Computed values

formula & system & theory & remark & highest zone-center phonon frequency [cm⁻¹] \\
\hline
rock-salt SSc & external pressure of 7.5 GPa & PBEsol & without LO-TO splitting & 365 \\